We ran DFT (r2SCAN) on GdTa$_{7}$O$_{19}$ [No. 188] and found that its coefficient of thermal expansion (CTE) in the a direction at 300 K is 8.8 ppm/K, its α$_{b}$ (300 K) is 8.8 ppm/K and its linear thermal expansion coefficient along the c axis at 300 K is -0.2 ppm/K. When Zr2Si [I4/mcm] is calculated with DFT (r2SCAN), the coefficient of thermal expansion (CTE) in the a direction at 300 K is 4.8 ppm/K, the α$_{b}$ (300 K) is 4.8 ppm/K and the linear thermal expansion coefficient along the c axis at 300 K is 11.6 ppm/K. We ran DFT (r2SCAN) on δ-Ni2Al3 [P-3m1] and found that its coefficient of thermal expansion (CTE) in the a direction at 300 K is 10.6 ppm/K, its α$_{b}$ (300 K) is 10.6 ppm/K and its linear thermal expansion coefficient along the c axis at 300 K is 8.0 ppm/K. When aluminum tetraoxycarbide [No. 36] is calculated with DFT (r2SCAN), the coefficient of thermal expansion (CTE) in the a direction at 300 K is 2.9 ppm/K, the α$_{b}$ (300 K) is 0.9 ppm/K and the linear thermal expansion coefficient along the c axis at 300 K is 1.9 ppm/K.